Task: estimate the SevenNet-l3i5 (machine-learned potential) result for IrRuMnNb (F4̄3m, No. 216).
Answer: unit cell volume (Z = 4) 243.1 Å³